Computed values

* BiSeBr (P3m1): r2SCAN+rVV10 strong optical absorption onset E_onset at 10 μm⁻¹ 2.550 eV, power reflection coefficient at 589 nm 31.86 %, refractive index at 589 nm 3.582, k (589 nm) 0.183, refractive index at 193 nm 0.644, k (193 nm) 1.689
* tetragonal V3Mo5 (P4/mmm, #123), P = 4 GPa: optB88-vdW (remark: doubtful: the average over energy may be far from the value at the Fermi level itself, and can even change the other way) average DOS within approximately ±0.2 eV of the Fermi level 0.565 states/eV per atom
* CsH3PO3F (P21/c): r2SCAN+rVV10 average Cs Bader charge 0.92 e, average H Bader charge 0.27 e, average P Bader charge 3.66 e, average O Bader charge -1.52 e, average F Bader charge -0.81 e
* MgPt4Zn8 (I4/mmm): r2SCAN meta-GGA Pt 5d contribution to N(E_F) in states per eV per Pt atom 0.19, Zn 3d contribution to N(E_F) in states per eV per Zn atom 0.007
* trigonal Cd3Hg2Zn3S8 (P3m1, #156), P = 3 GPa: HSE06 hybrid DFT lattice constant a 3.971 Å, unit-cell edge length c 26.34 Å, calculated density 5.498 g/cm3, average nearest-neighbour interatomic distance 2.412 Å, shortest Zn nearest-neighbour distance 2.311 Å, longest Zn–neighbour distance in the first coordination sphere 2.395 Å
* trigonal Au3Ag4Cu2Sb3 (P3m1, #156): PET-MAD-S 1.6 (machine-learned potential) volume per atom 19.2 Å^3/atom
* tetragonal ScTi4N5 (I4/m, #87), spin-orbit: if heavy: r2SCAN with the coupling to phonons Sommerfeld coefficient γ (r2SCAN, SOC-corrected where applicable) 16.50 mJ/(mol K²)
* triclinic RbAlAs2O7 (P-1, #2), conduction electrons: HSE06 with spin–orbit coupling peak τ-scaled power factor σS²/τ at 300 K 2.8 ×10¹⁰ W/(m K² s), peak τ-scaled power factor σS²/τ at 600 K 7.8 ×10¹⁰ W/(m K² s), peak τ-scaled power factor σS²/τ at 900 K 14 ×10¹⁰ W/(m K² s)
* cubic yttrium oxide (Ia-3, #206), Si_Y-V_O pair: r2SCAN meta-GGA triple donor level (3+/2+) above E_v 2.56 eV, double donor level (2+/+) above E_v 3.23 eV, transition level (+/−) above E_v 3.79 eV, transition level (−/3−) above E_v 4.36 eV
* filled skutterudite SrFe4Sb12: r2SCAN meta-GGA rms atomic displacement of strontium per Cartesian direction at 0 K 0.047 Å, rms atomic displacement of iron per Cartesian direction at 0 K 0.039 Å, rms atomic displacement of antimony per Cartesian direction at 0 K 0.036 Å
* LaTa3O9 (C2/m): r2SCAN meta-GGA hull distance 16 meV/atom, cohesion energy 7.40 eV atom⁻¹, calculated density 7.49 g/cm3, heat of formation with spin-orbit effects included -3.296 eV atom⁻¹, atomisation energy per atom including spin-orbit effects 7.29 eV atom⁻¹
* Ag2HgSiSe4 (I-42m): AFQMC on the volume (with the RPA's size correction) AFQMC equilibrium volume 25.23 Å^3/atom, volume correction ΔV/V from AFQMC -2.5 %, bulk modulus from auxiliary-field quantum Monte Carlo 62 GPa
* hexagonal EuHg2 (P6/mmm, #191): r2SCAN meta-GGA N(E_F) with SOC 1.00 per eV per atom
* orthorhombic SrSi2O5 (Cmce, #64), (110) surface, top layer half a layer of Si2O4, then SrSiO3, SrSiO3 and Si2O4, from the bulk band edges: HSE06 hybrid DFT surface ionization energy 7.74 eV
* MnP2O7 (P-1): r2SCAN+U P–O nearest-neighbor distance 1.51 Å, Mn–O nearest-neighbor distance 1.87 Å
* tetragonal Sc5Pd4Pt (P4/mmm, #123): r2SCAN meta-GGA intraband plasma frequency 6.12 eV, rms band velocity at the Fermi level 6.60 ×10⁵ m/s, ρ_0λ product 9.04 ×10⁻¹⁶ Ω m², min. plasma freq. 5.86 eV, maximum Drude plasma frequency 6.25 eV, product of resistivity and electron mean free path along the most favourable axis 8.48 ×10⁻¹⁶ Ω m²
* cubic gallium arsenide, N_As-Se_As pair: r2SCAN meta-GGA (remark: the host may rearrange around N_As–Se_As(-1)) metastable acceptor level (0/−) above E_v 1.05 eV
* monoclinic Co(H2PO4)2·2H2O (P2_1/c, #14): r2SCAN+U+rVV10 mean force-constant self-term for Co 176 N/m, mean force-constant self-term for H 224 N/m, mean force-constant self-term for P 1051 N/m, mean force-constant self-term for O 442 N/m
* rhombohedral MgSn(CO3)2 (R-3, #148): r2SCAN meta-GGA K 86.0 GPa
* monoclinic Ba3Zn2Si2 (C2/m, #12): r2SCAN meta-GGA maximum ρλ over the transport axes 56.1 ×10⁻¹⁶ Ω m²
* rhombohedral CdZn4S3Te2 (R3m, #160): DFT (PBEsol) elastic stiffness coefficient c13 37.37 GPa, elastic stiffness coefficient c33 115.5 GPa, elastic stiffness coefficient c44 19.75 GPa, VRH Poisson's ratio 0.320, longitudinal sound velocity v_l (polycrystalline) 4.270 km/s, aggregate shear-wave velocity V_S 2.195 km/s
* tetragonal Ti2GeO6 (P4_2/mnm, #136): r2SCAN meta-GGA self-trapping energy of the electron polaron 0.06 eV, separation between the self-trapped electron level and the bottom of the conduction band 0.63 eV
* orthorhombic Zr3ZnGa3 (Cmcm, #63), (130) surface: r2SCAN meta-GGA E_surf 1.71 J/m2
* Ca2FeAl2Si3O12(OH) (P21/m): r2SCAN+U (remark: without LO-TO splitting) top zone-centre optical mode 3544 cm-1